DFT results

Compound  Space group  Theory  Unit cell volume (Z = 1) [Å³]
K2AlHF4  P4/mmm, no. 123  r²SCAN  125.1